Computed values

[r2SCAN] Sr3PtIn3Ge2 [P-62m, hexagonal]: bulk modulus K = 57 GPa
[PBEsol] W2Co3Al [Cmmm, orthorhombic] (remark: without LO-TO splitting): top zone-centre optical mode = 435 1/cm
[r²SCAN+U] CuFeP2O7 [P1, triclinic] (remark: without LO-TO splitting): top zone-centre optical mode = 1140 1/cm
[r²SCAN+rVV10 shifted to the HSE06 gap] SbNS [P21/c]: static index of refraction (electronic only) = 2.33, electronic part of the relative permittivity (εel) = 5.41, optical constant n at 589 nm = 2.59, Δn (long-wavelength limit) = 0.360, optical anisotropy Δn (589 nm) = 0.595, direct-transition absorption onset at α = 1 × 10⁴ cm⁻¹ = 2.35 eV
[r²SCAN+rVV10] C10H7Br3N2O [P-1]: bulk modulus K = 13 GPa
[r2SCAN] Sc2In2N [R-3m, rhombohedral]: elastic tensor component C11 = 171 GPa, elastic tensor component C12 = 56.3 GPa, elastic tensor component C13 = 35.2 GPa, elastic tensor component C33 = 225 GPa, elastic tensor component C44 = 20.2 GPa, elastic tensor component C14 = 11.2 GPa
[r2SCAN] Ag2SnGeS4 [Pmn21, orthorhombic]: centre of gravity of the occupied Ge 4s states with respect to the top of the valence band = -10.51 eV, Ge 4p orbital occupancy per atom = 2.2, S 3p orbital occupancy per atom = 4.7, centre of gravity of the occupied S 3p states with respect to the top of the valence band = -3.07 eV
[r2SCAN] Cu3TiO4 [C2/m, monoclinic]: net spin moment = 0.00 μ_B/atom
[r2SCAN] ZrTi2Pd4P4 [Pm, monoclinic]: volume per atom = 15.8 Å3/atom
[r2SCAN] Sr2MnPt4Si3 [P-4m2, tetragonal]: net spin moment = 0.00 μ_B/atom
[r2SCAN] BaAm(PO4)2 [C2/c]: energy above the ground-state hull = 0.0 meV atom⁻¹, cohesive energy = 5.72 eV/atom, mass density = 6.11 g/cm^3, DFT+SOC formation energy = -2.933 eV/atom
[r2SCAN] Co4PtGa5 [P4/mmm, tetragonal]: net spin moment = 0.00 μ_B/atom